Calculated properties

Pd4Zn9 in I-42m, #121
functional: r²SCAN
volume of the unit cell (Z = 4): 744.6 Å³

PbSn2HgTe4 in P2/m, #10
functional: HSE06
unit cell volume: 252.9 Å³
number of formula units Z: 1

C16H12N2O2 in P2_1/c, #14
functional: r²SCAN+rVV10
volume of the unit cell (Z = 2): 568.3 Å³
volume per atom: 8.880 Å³

Rb7NaGe8 in Pa-3, #205
functional: r²SCAN
conventional cell volume: 2303 Å³
number of atoms in the cell: 64

Ba5In in P4/mmm, #123
functional: r²SCAN
unit cell volume (Z = 1): 348.1 Å³

Sr3InAlSi2 in Imm2, #44
functional: PET-MAD-S 1.6 (machine-learned potential)
unit cell volume (14 atoms): 403.6 Å³

spinel Sn3N4 in Fd-3m
functional: r²SCAN
unit cell volume (Z = 8): 739.2 Å³

Fe8Al in I4/mmm, #139
functional: r²SCAN
cell volume V (Z = 2): 214.9 Å³
volume per atom: 11.94 Å³

CuAgCdSiSe2Te2 in P1, #1
functional: PBEsol
unit cell volume (Z = 1): 207.6 Å³

Sc3CO2 in C2/m, #12
functional: r²SCAN
unit cell volume (24 atoms): 277.9 Å³

LiAlGe in F-43m, #216
functional: r²SCAN
volume of the conventional unit cell (Z = 4): 214.6 Å³
volume per atom: 17.88 Å³

Sr2PtBr8 in C2/m, #12
functional: r²SCAN+rVV10
volume of the conventional unit cell: 739.4 Å³
number of formula units Z: 2